DFT results

We ran r²SCAN on Ti(IO3)4 (space group P-1) and found that its stiffness coefficient c44 is 23.2 GPa, its stiffness coefficient c55 is 19.7 GPa, its stiffness coefficient c66 is 25.6 GPa, its stiffness coefficient c14 is -7.9 GPa, its stiffness coefficient c15 is -0.2 GPa and its stiffness coefficient c16 is 3.9 GPa.
When Au₆Mg₅ (space group Immm) is calculated with r²SCAN, the stiffness coefficient c44 is 25.5 GPa, the stiffness coefficient c55 is 18.0 GPa and the stiffness coefficient c66 is 35.9 GPa.
When AlGaO₃ (space group Pna2₁) is calculated with r²SCAN, the stiffness coefficient c44 is 92.2 GPa, the stiffness coefficient c55 is 67.0 GPa and the stiffness coefficient c66 is 114 GPa.
We ran r2SCAN+rVV10 on Y4AuTeSe2 (space group P2/m) and found that its stiffness coefficient c46 is 22.1 GPa.
We ran r²SCAN on In₂Pd₃Pt₄ (space group C2/m) and found that its stiffness coefficient c44 is 82.5 GPa, its stiffness coefficient c55 is 47.7 GPa, its stiffness coefficient c66 is 65.3 GPa, its stiffness coefficient c15 is 13.5 GPa, its stiffness coefficient c25 is 3.2 GPa and its stiffness coefficient c35 is -20.7 GPa.
When K₄LiNp₃O₁₂ (space group Im3̄m) is calculated with r²SCAN, the stiffness coefficient c11 is 161 GPa, the stiffness coefficient c12 is 39.8 GPa and the stiffness coefficient c44 is 35.9 GPa.
We ran r²SCAN on CuPtZn₃ (space group C2/c) and found that its stiffness coefficient c11 is 222 GPa, its stiffness coefficient c12 is 118 GPa, its stiffness coefficient c13 is 110 GPa, its stiffness coefficient c22 is 226 GPa, its stiffness coefficient c23 is 97.2 GPa and its stiffness coefficient c33 is 244 GPa.
When Cr₂O₈Ti (space group C2/c) is calculated with r2SCAN+rVV10, the stiffness coefficient c46 is -3.0 GPa.
When AgSbSn₂Te₄ (space group P2/m) is calculated with r2SCAN+rVV10, the stiffness coefficient c11 is 82.7 GPa, the stiffness coefficient c12 is 34.6 GPa, the stiffness coefficient c13 is 40.5 GPa, the stiffness coefficient c22 is 79.2 GPa, the stiffness coefficient c23 is 44.6 GPa and the stiffness coefficient c33 is 68.7 GPa.
When AlCoGeRu (space group F4̄3m) is calculated with r²SCAN, the stiffness coefficient c11 is 285 GPa, the stiffness coefficient c12 is 163 GPa and the stiffness coefficient c44 is 86.3 GPa.
We ran r²SCAN on lithium tetrahydroberyllate (space group P2₁/c) and found that its stiffness coefficient c44 is 24.1 GPa, its stiffness coefficient c55 is 16.9 GPa, its stiffness coefficient c66 is 14.8 GPa, its stiffness coefficient c15 is 3.4 GPa, its stiffness coefficient c25 is -3.5 GPa and its stiffness coefficient c35 is 5.9 GPa.
When Pd5Pt2Ga3 (space group C2/m) is calculated with r²SCAN, the stiffness coefficient c11 is 252 GPa, the stiffness coefficient c12 is 161 GPa, the stiffness coefficient c13 is 132 GPa, the stiffness coefficient c22 is 254 GPa, the stiffness coefficient c23 is 145 GPa and the stiffness coefficient c33 is 258 GPa.
We ran r2SCAN+rVV10 on CaF₂N₂ (space group C2/m) (remark: elastically unstable) and found that its stiffness coefficient c46 is -3.9 GPa.
We ran r²SCAN on Ge₃SiZr₅ (space group P6₃/mcm) and found that its stiffness coefficient c11 is 260 GPa, its stiffness coefficient c12 is 76.2 GPa, its stiffness coefficient c13 is 69.1 GPa, its stiffness coefficient c33 is 229 GPa and its stiffness coefficient c44 is 85.8 GPa.
We ran r2SCAN+rVV10 on Rb₂TaTe₃ (space group P1̄) and found that its stiffness coefficient c44 is 9.9 GPa, its stiffness coefficient c55 is 5.5 GPa, its stiffness coefficient c66 is 3.3 GPa, its stiffness coefficient c14 is 2.9 GPa, its stiffness coefficient c15 is -1.5 GPa and its stiffness coefficient c16 is -2.9 GPa.
When AgMn₂S₄ (space group P2/m) is calculated with r²SCAN, the stiffness coefficient c46 is 3.2 GPa.
We ran r²SCAN on Fe2Co (space group P-3m1) and found that its stiffness coefficient c11 is 369 GPa, its stiffness coefficient c12 is 121 GPa, its stiffness coefficient c13 is 104 GPa, its stiffness coefficient c33 is 389 GPa, its stiffness coefficient c44 is 100 GPa and its stiffness coefficient c14 is -28.7 GPa.
We ran r²SCAN on InPt₂Si₂ (space group C2/m) and found that its stiffness coefficient c44 is 51.5 GPa, its stiffness coefficient c55 is 49.5 GPa, its stiffness coefficient c66 is 51.8 GPa, its stiffness coefficient c15 is -0.8 GPa, its stiffness coefficient c25 is -11.4 GPa and its stiffness coefficient c35 is -20.7 GPa.
We ran r2SCAN+U+rVV10 on In2Cr3F8 (space group P-1) and found that its stiffness coefficient c44 is 11.4 GPa, its stiffness coefficient c55 is 4.7 GPa, its stiffness coefficient c66 is 16.6 GPa, its stiffness coefficient c14 is 2.6 GPa, its stiffness coefficient c15 is 2.3 GPa and its stiffness coefficient c16 is -6.8 GPa.
When silver (space group Im3̄m) is calculated with r²SCAN (remark: elastically unstable), the stiffness coefficient c11 is 95.4 GPa, the stiffness coefficient c12 is 105 GPa and the stiffness coefficient c44 is 57.1 GPa.
When CsFH₃O₃P (space group P2₁/c) is calculated with r2SCAN+rVV10, the stiffness coefficient c46 is 1.3 GPa.
We ran r²SCAN on Pd6PtSi (space group R-3) and found that its stiffness coefficient c11 is 237 GPa, its stiffness coefficient c12 is 135 GPa, its stiffness coefficient c13 is 148 GPa, its stiffness coefficient c33 is 209 GPa, its stiffness coefficient c44 is 22.3 GPa and its stiffness coefficient c14 is -7.1 GPa.
When Ag₂CoCuO₄ (space group P2/m) is calculated with r2SCAN+U, the stiffness coefficient c46 is -0.9 GPa.
When Br₃FrTi (space group C2/m) is calculated with r2SCAN+U+rVV10, the stiffness coefficient c46 is 0.0 GPa.